DFT results

## Gd2Rh6B (space group R3m)
r²SCAN results
net magnetic moment: 0.8 μB per atom

## NiCrVO5 (space group C2/c)
r²SCAN results
net magnetic moment: 0.0 μB per atom

## TaAgCo2 (space group P4/mmm), at the lattice parameters of TaRuCo2
GGA-PBEsol results
net magnetic moment: 0.0 μB per atom

## KNi2As2 (space group P-3m1)
r²SCAN results
net magnetic moment: 0.0 μB per atom

## TmCu4In (space group F-43m)
GGA-PBE results
remark: 4f moments left out
net magnetic moment: 0.0 μB per atom

## KMn2PS (space group I4mm)
r2SCAN+rVV10 results
net magnetic moment: 0.0 μB per atom

## Lu3CrO6 (space group Ia-3)
r2SCAN+U results
remark: the magnetic order is undecided
net magnetic moment: 0.3 μB per atom

## Li4TlSbO6 (space group C2/m)
r2SCAN+rVV10 results
net magnetic moment: 0.0 μB per atom

## Y3TcRuSi3 (space group Cmc21)
r²SCAN results
net magnetic moment: 0.0 μB per atom

## Li2ZrMoO6 (space group R3)
r2SCAN+rVV10 results
net magnetic moment: 0.0 μB per atom

## YCd3 (space group Fm-3m)
GGA-PBEsol results
net magnetic moment: 0.0 μB per atom

## MgZnSi2O6 (space group P21/c)
r²SCAN results
net magnetic moment: 0.0 μB per atom